First-principles data

InMo2N3 [P-6m2]
functional: r2SCAN
density: 8.12 g/cm³
energy above the convex hull of competing phases: 77 meV atom⁻¹
cohesive energy: 5.05 eV/atom
density of states at the Fermi energy: 0.32 per eV per atom

a-ZrO2-La2O3-Nb2O5 (molar ratio 73.4:15.8:10.8)
functional: r2SCAN+rVV10
remark: a learned potential made the glass
density: 5.677 g/cm³
modulus of elasticity in tension: 111 GPa
mean cationic coordination number ⟨CN⟩: 6.68
mean bond length ⟨d⟩: 2.220 Å
formation energy: -3.57 eV/atom

TlAuSe [Pmma]
functional: optB86b-vdW
density: 9.61 g/cm³
energy above the convex hull of competing phases: 7 meV atom⁻¹
density of states at the Fermi energy: 0.01 per eV per atom

InMo3Re3Te6Se2 [R3]
functional: r2SCAN+rVV10
density: 8.68 g/cm³
energy above the convex hull of competing phases: 43 meV atom⁻¹
cohesive energy: 4.65 eV/atom